DFT results

| Formula | Space group | Theory | Remark | Result |
|---|---|---|---|---|
| GeSiS3 | Pc | r2SCAN+rVV10 | - | volume of the unit cell 483.4 Å³; number of atoms in the cell 20 |
| lead(IV) sulfide | P2 | optB86b-vdW | - | volume of the unit cell (Z = 3) 229.0 Å³ |
| WC-type niobium nitride | - | MACE-MPA-0 (machine-learned potential) | - | volume of the unit cell (2 atoms) 21.83 Å³ |
| titanium dioxide | P6$_2$22 | PBE | - | volume of the unit cell (Z = 3) 181.5 Å³ |
| Sn$_3$AuCa$_3$Ge$_2$ | P-62m | r2SCAN | - | volume of the unit cell 221.7 Å³; number of atoms in the cell 9 |
| Cu$_2$Mg$_2$La | I4/mmm | MS1 | doubtful: the cell isn't fully relaxed | volume of the unit cell (10 atoms) 209.3 Å³; volume per atom 20.93 Å³ |
| In5Bi3O | I4/mcm | r2SCAN+rVV10 | - | volume of the unit cell 945.0 Å³; number of formula units Z 4 |
| Ni$_5$Co$_3$ | P4/mmm | LDA | - | volume of the unit cell (8 atoms) 80.28 Å³ |
| CaRhMnSi2 | I-4m2 | MACE-MPA-0 (machine-learned potential) | - | volume of the unit cell 168.1 Å³; number of atoms in the cell 10; volume per atom 16.81 Å³ |
| As2S2Se | R3m | MACE-MPA-0+D3(BJ) (machine-learned potential) | - | volume of the unit cell (hexagonal axes, Z = 3) 322.0 Å³ |
| In$_5$Sb$_3$S$_3$ | Pmm2 | PBEsol | - | volume of the unit cell (Z = 1) 359.5 Å³; volume per atom 32.68 Å³ |
| MoTiN$_2$ | P-6m2 | PBE | - | volume of the unit cell (16 atoms) 159.0 Å³; volume per atom 9.938 Å³ |
| HfLi$_2$TeO$_6$ | R3 | r2SCAN+D3 | - | volume of the unit cell (hexagonal axes, 30 atoms) 312.9 Å³ |
| Ni$_2$PtRu$_3$ | Pmma | SevenNet-0 (machine-learned potential) | - | volume of the unit cell 160.3 Å³; number of atoms in the cell 12; volume per atom 13.36 Å³ |
| TiNbSe4 | P2/m | optB88-vdW | - | volume of the unit cell 136.4 Å³; number of formula units Z 1; volume per atom 22.73 Å³ |
| Co$_7$Ir | Fm-3m | SevenNet-0 (machine-learned potential) | - | volume of the unit cell 356.7 Å³; number of formula units Z 4; volume per atom 11.15 Å³ |
| ScCu5 | F-43m | HSE06 | - | volume of the unit cell (Z = 4) 329.4 Å³ |
| tin dioxide | Fd-3m | SevenNet-l3i5 (machine-learned potential) | - | volume of the unit cell (24 atoms) 715.4 Å³ |
| ZnBe$_3$Te$_4$ | P-43m | SCAN+rVV10 | - | volume of the unit cell 189.7 Å³; number of atoms in the cell 8; volume per atom 23.72 Å³ |
| La$_2$OS | R-3m | PBE | - | volume of the unit cell (hexagonal axes, 12 atoms) 253.2 Å³ |
| In$_{16}$Pt$_7$Dy$_2$ | Cmmm | r2SCAN | - | volume of the unit cell 1085 Å³; number of atoms in the cell 50 |
| ZnPb$_4$S$_2$Se$_3$ | R-3m | HSE12s+SOC | - | volume of the unit cell (hexagonal axes) 773.3 Å³; number of atoms in the cell 30 |
| Zn$_2$Mg$_9$Y | I4$_1$/amd | r2SCAN | - | volume of the unit cell (48 atoms) 1045 Å³ |
| CdPb$_3$S$_2$Te$_2$ | C2/m | PBEsol | - | volume of the unit cell 445.1 Å³; number of formula units Z 2; volume per atom 27.82 Å³ |
| 1T-titanium diselenide | P-3m1 | r2SCAN | - | volume of the unit cell (Z = 1) 69.33 Å³ |
| Zr2N2O | C2/m | r2SCAN+D3(BJ) | - | volume of the unit cell 292.2 Å³; number of atoms in the cell 20 |
| Zr$_2$NpK$_3$S$_6$ | C2/m | r2SCAN | - | volume of the unit cell (24 atoms) 577.9 Å³; volume per atom 24.08 Å³ |
| Na2YMoF8 | P2/m | r2SCAN+U | - | volume of the unit cell (12 atoms) 154.6 Å³ |
| AlInPAs | Pmm2 | PBE | - | volume of the unit cell 99.33 Å³; number of formula units Z 1 |
| manganese aluminum | Pm-3m | LDA | - | volume of the unit cell (Z = 1) 23.70 Å³; volume per atom 11.85 Å³ |
| aluminum monosulfide | R-3m | r2SCAN+rVV10 | - | volume of the unit cell (hexagonal axes, 12 atoms) 281.6 Å³ |
| RuFe | Pm-3m | PET-OMat-S (machine-learned potential) | - | volume of the unit cell (2 atoms) 25.92 Å³ |